Computed values

crystal & symmetry & theory & distance to the next valence band [eV] \\
\hline
cubic Dy3Cu3Sb4 & I-43d & r²SCAN & 0.00 \\
tetragonal CsK2CdBr5 & I4/mcm & r2SCAN+rVV10 & 0.07 \\
orthorhombic Lu4O4Se3 & Amm2 & r²SCAN & 0.37 \\
monoclinic Ba2HgO2Br2 & C2/m & r2SCAN+rVV10 & 0.00 \\
Rb2PbZr3O8 & R3m & r²SCAN & 0.22 \\
monoclinic CaBi2O4 & C2/m & r²SCAN & 0.12 \\
triclinic TeSe2 & P1 & r2SCAN+rVV10 & 0.02 \\
orthorhombic Ba3GeI2 & Fddd & r2SCAN+rVV10 & 0.00 \\
cubic NaIrCdH6 & F-43m & r²SCAN & 0.00 \\
rhombohedral Sr3P2S8 & R-3c & r2SCAN+rVV10 & 0.00 \\
orthorhombic K2LiCaBr5 & Cmc2_1 & r2SCAN+rVV10 & 0.00 \\
monoclinic C16H16I2O14Zn2 & C2 & r2SCAN+rVV10 & 0.09 \\
tetragonal LaBiO2Br2 & P4mm & r2SCAN+rVV10 & 0.34 \\
tetragonal Rb2BaPt2(CN)8 & P4/mmm & r²SCAN & 1.10 \\
Ga7Se10 & R32 & r2SCAN+rVV10 & 0.04 \\
Na3WO4F & Pnma & r²SCAN & 0.00 \\